Simulation summary

Formula & Space group & Method & Result \\
\hline
SrCu$_2$Al$_3$ & Cmcm, No. 63 & r2SCAN+rVV10 & volume of the unit cell (Z = 4) 434.9 Å³; volume per atom 18.12 Å³ \\
α-elemental tin & Fd-3m, No. 227 & CHGNet 0.3.0 (machine-learned potential) & cell volume V 294.9 Å³; number of atoms in the cell 8 \\
Ca$_2$CdO$_3$ & Immm, No. 71 & DFT-PBEsol & unit cell volume 159.0 Å³; number of formula units Z 2 \\
La$_3$Al & Pm-3m, No. 221 & DFT (r2SCAN) & unit cell volume 124.1 Å³; number of atoms in the cell 4 \\
In$_2$Al$_4$N$_5$Sb & P3m1, No. 156 & DFT-PBEsol & unit cell volume 171.4 Å³; number of formula units Z 1 \\
rhombohedral BiAlO3 & R3c & DFT (r2SCAN) & unit cell volume (hexagonal axes) 333.9 Å³; number of atoms in the cell 30 \\
CdSbSe2Cl & C2/m & SOGGA & conventional cell volume (20 atoms) 505.9 Å³ \\
CGSe & P3m1, No. 156 & PBE+U & unit-cell volume (4 atoms) 92.41 Å³ \\
indium(II) selenide & R-3m, No. 166 & DFT (LDA) & volume of the conventional unit cell (hexagonal axes, Z = 6) 341.5 Å³ \\
Nb$_6$PtAu & Pm-3, No. 200 & DFT (r2SCAN) & unit-cell volume (Z = 1) 140.2 Å³ \\
Hf$_3$GaO & Cmcm, No. 63 & DFT-PBEsol & unit-cell volume (20 atoms) 318.6 Å³ \\
TaGeSi & Fdd2 & PET-OMAD-S (machine-learned potential) & unit cell volume (24 atoms) 361.6 Å³ \\